Computed values

When TlGdBeF6 (space group P2_1/m, #11) is calculated with r2SCAN meta-GGA, the hull distance is 0.0 meV per atom, the cohesion energy is 5.27 eV/atom, the mass per unit volume is 6.30 g/cm3 and the formation energy per atom including spin-orbit coupling is -3.565 eV/atom.
We ran r2SCAN+rVV10 with HSE06 band edges on hexagonal LaCu2(10-10) deposited on orthorhombic PbZrO3(100) (remark: this method failed a lab check: a barrier's change between two metals on one substrate) and found that its n-type Schottky barrier height is 0.74 eV and its p-type Schottky barrier height is 2.79 eV.
We ran DFT (PBEsol) on BaVF6 (space group R-3, #148) and found that its average volume per atom is 13.9 Å^3/atom.
We ran r2SCAN+rVV10 on FeSc7Br12 (space group R-3, #148) and found that its hull distance is 0.0 meV per atom, its cohesion energy is 4.25 eV/atom and its mass per unit volume is 4.22 g/cm3.
We ran r2SCAN+rVV10 on In2Se2S (space group C2/m, #12) and found that its electron mass parallel to the b-axis is 0.15 m_e, its me* (9° from c*) is 0.16 m_e and its effective mass of electrons at an angle of 9° to the crystallographic a axis is 0.20 m_e.
When MgIrZn4 (space group P6/mmm, #191) is calculated with r2SCAN meta-GGA, the imaginary part of the interband dielectric function at 0.5 eV is 33, the imaginary part of the interband dielectric function at 0.75 eV is 35, the imaginary part of the interband dielectric function at 1 eV is 30, the imaginary part of the interband dielectric function at 1.25 eV is 31, the imaginary part of the interband dielectric function at 1.5 eV is 24 and the imaginary part of the interband dielectric function at 2 eV is 17.
When Pt5Sn2 (space group P4/mmm, #123) is calculated with r2SCAN meta-GGA, the ΔHf is -0.39 eV/atom.
When InGaUCl6 (space group P-31c, #163) is calculated with HSE06 hybrid DFT, the calculated direct band gap is 2.51 eV.
When NaYbP2S6 (space group P-1, #2) is calculated with DFT (PBEsol), the net spin moment is 0.09 μB per atom.
We ran r2SCAN meta-GGA on CsCa(CO3)F (space group P-62m, #189) and found that its largest longitudinal component of the piezoelectric stress tensor in any direction is 0.01 C/m2, its highest longitudinal piezoelectric charge constant d is 0.1 pC/N, its largest piezoelectric shear constant d is 0.3 pC/N, its magnitude of the hydrostatic piezoelectric strain constant is 0.0 pC/N, its maximum longitudinal piezoelectric voltage coefficient is 2.1 mV m/N and its max. thickness-mode k² is 0.0 %.
When Nb2PdSe6 (space group C2/m) is calculated with r2SCAN+rVV10 (remark: metallic, and in good metals electrons carry most of the heat), the Pugh ratio (K/G) is 1.89, the speed of sound (longitudinal) is 3.33 km/s, the transverse speed of sound is 1.86 km/s, the Debye sound velocity vD is 2.07 km/s, the θD is 219 K and the minimum phonon thermal conductivity is 0.50 W/mK.
When Imma Zn2SnO4(100) [spinel (110)] on F-43m GaN(110) is calculated with r2SCAN+rVV10, the work of separation per unit area is 1.92 J/m², the minimum distance across the interface d_min is 1.87 Å and the interface dipole barrier is 0.512 eV.